{"formula": "InGaAl2P4", "sg": "Amm2", "xc": "WC", "unit cell volume [Å³]": 346.1, "number of atoms in the cell": 16}
{"formula": "B2AsN", "sg": "P-4m2", "xc": "r2SCAN", "unit cell volume (4 atoms) [Å³]": 38.28}
{"formula": "U2PdGa3", "sg": "P6_3/mmc", "xc": "r2SCAN", "unit cell volume (12 atoms) [Å³]": 223.6}
{"formula": "Sc2NiGeSi", "sg": "C2/m", "xc": "r2SCAN", "unit cell volume (Z = 4) [Å³]": 329.2}
{"formula": "CaLa2Ir", "sg": "R3m", "xc": "PBEsol", "unit cell volume (hexagonal axes, Z = 3) [Å³]": 427.1}
{"formula": "Ge3Si2C3", "sg": "Fmm2", "xc": "PET-MAD-S 1.6 (machine-learned potential)", "unit cell volume [Å³]": 427.0, "number of formula units Z": 4}
{"formula": "Ta2Nb3", "sg": "R-3m", "xc": "r2SCAN", "unit cell volume (hexagonal axes, 15 atoms) [Å³]": 270.2}
{"formula": "TiMnIrGe", "sg": "F-43m", "xc": "r2SCAN", "unit cell volume (Z = 4) [Å³]": 212.7}
{"formula": "scheelite-type lead(II) tungstate", "sg": "I4_1/a", "xc": "PBEsol", "unit cell volume (Z = 4) [Å³]": 355.6}
{"formula": "C13H13F3N2O4S", "sg": "P-1", "xc": "r2SCAN+rVV10", "unit cell volume [Å³]": 692.6, "number of atoms in the cell": 72}
{"formula": "PrAl2N3", "sg": "Cmc2_1", "xc": "r2SCAN", "unit cell volume (Z = 4) [Å³]": 313.7, "volume per atom [Å³]": 13.07}
{"formula": "AsS2", "sg": "C2/m", "xc": "HSE06+D3(BJ)", "unit cell volume [Å³]": 232.0, "number of atoms in the cell": 12}
{"formula": "(HClO)2(Cl2)", "sg": "P2_1/c", "xc": "r2SCAN+D4", "unit cell volume [Å³]": 315.7, "number of formula units Z": 2, "volume per atom [Å³]": 19.73}
{"formula": "LiSc2Mg5", "sg": "I4/mmm", "xc": "r2SCAN", "unit cell volume (16 atoms) [Å³]": 360.3}
{"formula": "Ge2SbGaTe5", "sg": "P3m1", "xc": "rev-vdW-DF2", "unit cell volume (9 atoms) [Å³]": 254.8}
{"formula": "PtCu", "sg": "Pmc21", "xc": "MEAM (force field)", "unit cell volume [Å³]": 163.3, "number of formula units Z": 6, "volume per atom [Å³]": 13.61}
{"formula": "alpha-LiFeO2-type lithium indate", "xc": "PBE", "unit cell volume [Å³]": 185.1, "number of atoms in the cell": 16}
{"formula": "BaHgBiH", "sg": "P4/nmm", "xc": "PBEsol", "unit cell volume [Å³]": 197.6, "number of formula units Z": 2}
{"formula": "lead metagermanate (PbGeO3)", "sg": "Pm-3m", "xc": "PBE", "unit cell volume [Å³]": 59.05, "number of atoms in the cell": 5}
{"formula": "Rh2Ir2Be3", "sg": "I4/mmm", "xc": "r2SCAN", "unit cell volume (Z = 2) [Å³]": 156.5}
{"formula": "diamond cubic Si", "sg": "Fd-3m", "xc": "PBEsol", "unit cell volume [Å³]": 160.2, "number of atoms in the cell": 8}
{"formula": "defect chalcopyrite HgAl2S4", "xc": "r2SCAN", "unit cell volume [Å³]": 319.1, "number of formula units Z": 2}
{"formula": "In4AlN3As2", "sg": "R3m", "xc": "LAK", "unit cell volume (hexagonal axes) [Å³]": 591.4, "number of atoms in the cell": 30}
{"formula": "Pt2Ag", "sg": "Cmmm", "xc": "SevenNet-0 (machine-learned potential)", "unit cell volume [Å³]": 195.9, "number of atoms in the cell": 12, "volume per atom [Å³]": 16.32}
{"formula": "BaN4", "sg": "Pmmn", "xc": "r2SCAN", "unit cell volume [Å³]": 186.0, "number of formula units Z": 2}
{"formula": "barium magnesium tetrafluoride (BaMgF4)", "sg": "Cmc2_1", "xc": "HSEsol", "unit cell volume (24 atoms) [Å³]": 341.0}
{"formula": "BaTi4Cu2", "sg": "P4/mmm", "xc": "r2SCAN", "unit cell volume (Z = 11) [Å³]": 1700}
{"formula": "BaRhO3", "sg": "Pnma", "xc": "PBEsol", "unit cell volume [Å³]": 283.2, "number of formula units Z": 4}
{"formula": "TiAuIn", "sg": "F-43m", "xc": "r2SCAN", "unit cell volume (12 atoms) [Å³]": 249.4}
{"formula": "NbW3C4", "sg": "Pm-3m", "xc": "LDA", "unit cell volume (Z = 1) [Å³]": 82.41}
{"formula": "CaYAg2Ga4", "sg": "Amm2", "xc": "PET-MAD-S 1.6 (machine-learned potential)", "unit cell volume [Å³]": 312.7, "number of formula units Z": 2}
{"formula": "Ti2WAl", "sg": "Fm-3m", "xc": "r2SCAN", "unit cell volume [Å³]": 254.6, "number of atoms in the cell": 16}